Computed values

| Compound | Space group | System | Theory | Remark | Binding energy of the complex for (V_O-H_i) (q = +1) formed from V_O (q = 0) + H_i (q = +1) (positive = bound) [eV] |
|---|---|---|---|---|---|
| polar orthorhombic HfO2 | Pca21 | vacancy-H pair (V_O–H_i) | r2SCAN | the atom fills the vacancy | 2.79 |